| compound | symmetry | functional | cell volume per atom [Å³ per atom] |
|---|---|---|---|
| tetragonal YIr2Al2 | I4/mmm | r²SCAN | 17.8 |